Co2NaS4 in P2/m, double counting: fixed, bands: pbesol, kelvin: 600 by PBEsol+DMFT at 600 K with a fixed double counting, paramagnetic => paramagnet's gap by DMFT 0.0 eV, mass enhancement by DMFT 1.19, electronic heat capacity coefficient γ by DMFT, per formula unit 14.5 mJ/(mol K²), paramagnet's largest lasting local moment along one axis by DMFT 0.21 μB, largest instantaneous local moment along one axis by DMFT 1.32 μB
C12H8CdCl2N2 in C2/c by r2SCAN+rVV10 (remark: elastically unstable) => elastic constant (C46) -2.9 GPa
Cs3Hg2Cl2F5 in I4/mmm by r2SCAN+rVV10 => energy above hull 4 meV/atom, cohesive energy 3.08 eV/atom, density 5.80 g/cm³, formation energy with spin-orbit coupling -2.169 eV/atom
ZrTiRh6 in P63/mmc by r2SCAN => bulk modulus 238 GPa